Simulation summary

1. Sn2Cu3Pd3 (space group #47): DFT-PBEsol conventional cell volume (8 atoms) 118.1 Å³
2. WHf2C3 (space group #164): DFT-PBEsol cell volume V (6 atoms) 68.65 Å³
3. C28H14S2 (space group #2): r2SCAN+D3(BJ) (remark: doubtful: the cell isn't fully relaxed) volume of the unit cell 893.1 Å³, number of atoms in the cell 88, volume per atom 10.15 Å³
4. ZrSrO3 (space group #15): DFT-HSE06 cell volume 620.1 Å³, number of formula units Z 8
5. GaN (space group #136): DFT-r2SCAN unit-cell volume 95.16 Å³, number of formula units Z 4, volume per atom 11.89 Å³
6. TeO2 (space group Fdd2): DFT-r2SCAN cell volume 383.3 Å³, number of atoms in the cell 24
7. Os3Ce2CaSi3 (space group #129): DFT-r2SCAN cell volume (18 atoms) 367.9 Å³
8. Fe (space group #225): DFT-PBEsol (remark: doubtful) cell volume 39.48 Å³, number of atoms in the cell 4
9. GaIn2Y6 (space group #189): DFT-r2SCAN cell volume (Z = 1) 258.2 Å³
10. Sr2BaH6 (space group #164): HSE06+D3 volume of the unit cell 155.4 Å³, number of atoms in the cell 9
11. Ru2MoNb3 (space group #123): GAM unit-cell volume 97.48 Å³, number of formula units Z 1
12. K4Pa3ZrTe8 (space group R-3m): r2SCAN+rVV10 unit-cell volume (hexagonal axes, Z = 3) 1647 Å³